First-principles data

Calculations on a neutral N vacancy (site 3 of 6) in N$_{6}$NbTi$_{4}$Zr (P3m1, no. 156) (cell size N$_{atoms}$ = 48) with r2SCAN+SOC (remark: doubtful: the cells may differ in a second way, such as a distortion that only some of them made, so their differences needn't come from the stated change) yield a density of states within about 0.4 eV of the Fermi energy of 0.398 states/eV per atom. With r2SCAN, we obtain for neutral interstitial C in Cr$_{3}$V (Cmcm, no. 63) (cell size N$_{atoms}$ = 32) a density of states within about 0.4 eV of the Fermi energy of 0.590 states/eV per atom. With HSE06, we obtain for Co$_{3}$MoRu$_{6}$ (P3m1, no. 156) a density of states within about 0.4 eV of the Fermi energy of 0.601 states/eV per atom, a spin polarization near the Fermi level of -9.46 % and a largest local magnetic moment (spin contribution) of 2.310 Bohr magnetons. With WC, we obtain for Al$_{12}$MoNb$_{2}$ (Cm, no. 8) a density of states within about 0.4 eV of the Fermi energy of 0.456 states/eV per atom. With HSE06, we obtain for a neutral U vacancy in Ir$_{2}$Si$_{2}$U (I4/mmm, no. 139) (cell size N$_{atoms}$ = 30) a density of states within about 0.4 eV of the Fermi energy of 0.270 states/eV per atom, a spin polarization near the Fermi level of -3.96 %, a net magnetic moment of the simulation cell (spin only) of 3.972 Bohr magnetons and a largest local magnetic moment (spin contribution) of 2.342 Bohr magnetons. Calculations on AlGaSnBi2 (P4/nmm) (1 + 1 superlattice) with PBEsol+D3 yield a density of states within about 0.4 eV of the Fermi energy of 0.520 states/eV per atom. With r2SCAN, we obtain for AlIrO$_{4}$ (Cmmm, no. 65) a density of states within about 0.4 eV of the Fermi energy of 0.438 states/eV per atom and an energy difference ΔE with respect to the I41md ordered configuration of 55.64 meV atom⁻¹. With TPSS, we obtain for a neutral Sc vacancy (site 3 of 3) in GaRh$_{6}$Sc$_{5}$ (Immm, no. 71) (cell size N$_{atoms}$ = 24) a density of states within about 0.4 eV of the Fermi energy of 0.344 states/eV per atom.